Calculated properties

[HSE06] YCuSnS₃ [Cmcm, orthorhombic]: computed E_gap = 2.04 eV
[r²SCAN+rVV10 with HSE06 band edges] Sr(111) on La2O3(0001) (A-type sesquioxide structure): n-type SBH = 0.86 eV
[HSE06] NaScGaZr₂N₅ [P3m1, trigonal]: computed direct band gap = 2.64 eV, computed energy gap including spin-orbit interaction = 1.85 eV
[r2SCAN] ZrZn5 [Cmmm]: intraband plasma frequency = 5.47 eV, vF,rms = 7.19 ×10⁵ m/s, electrical resistivity times electron MFP = 12.4 ×10⁻¹⁶ Ω m², lowest Drude plasma frequency = 5.13 eV, ħω_p (max) = 6.00 eV, electrical resistivity times electron mean free path (ρ·λ) for transport along the best axis = 10.5 ×10⁻¹⁶ Ω m²
[MN15-L] Sc₅Pd₄Si₆ [Immm, orthorhombic], substitutional Ag impurity at the Pd site (Ag_Pd), x_Ag = 25% (remark: doubtful: the average over energy may be far from the value at the Fermi level itself, and can even change the other way): DOS near EF (about ±0.4 eV) = 0.332 states/eV per atom
[LDA] AuAl [Pnma]: DOS near EF (about ±0.2 eV) = 0.229 states/eV per atom
[r2SCAN] SrCo2Zn9 [I41/amd]: intraband plasma frequency = 2.42 eV, vF,rms = 2.72 ×10⁵ m/s, electrical resistivity times electron MFP = 26.4 ×10⁻¹⁶ Ω m², lowest Drude plasma frequency = 2.07 eV, ħω_p (max) = 2.57 eV, electrical resistivity times electron mean free path (ρ·λ) for transport along the best axis = 24.0 ×10⁻¹⁶ Ω m²
[r2SCAN] ZnRuTeO6 [P42nm]: atomic volume = 10.9 Å^3/atom
[LAK] InAl4As4Sb [I-4m2], +2.4% biaxial strain in the (001) plane, other dimensions held: electron effective mass m* = 0.14 m_0
[r²SCAN+D3(BJ)] SrBi2O4 [R-3m]: electron effective mass m* = 1.63 m_0
[r²SCAN+rVV10] Tl2BiScTe4 [P2/m]: formation enthalpy = -0.70 eV atom⁻¹
[r²SCAN+U shifted to the HSE06 gap] MnVF4 [Cmmm]: refractive index for 589 nm light polarised parallel to the a-axis = 1.54, index of refraction for b-polarized light (589 nm) = 1.53, index of refraction along c at a wavelength of 589 nm = 1.55
[HSE06] C₁₀H₆Te₂ [P1̄, triclinic]: computed E_gap = 2.61 eV
[r2SCAN] a-SiO₂/mostly crystalline HfO₂ interface with a 75/25 Te/La mixed-oxide layer (remark: a learned potential made the glass): threshold voltage shift = -0.716 V, thickness increase = 3.469 Å, energy difference ΔE per cation relative to the parent oxide crystal = -0.390 eV
[r2SCAN] La₅O₄(TeO₃)₂Br₃ [C2/m, monoclinic]: formation enthalpy = -2.83 eV atom⁻¹
[r2SCAN] β-NaLiSO4 [P31c]: B/G = 1.75, compressional wave velocity = 5.54 km s⁻¹, transverse sound velocity = 3.16 km s⁻¹, Debye velocity = 3.51 km s⁻¹, Debye characteristic temperature = 460 K, minimum lattice contribution to the thermal conductivity = 1.3 W m⁻¹ K⁻¹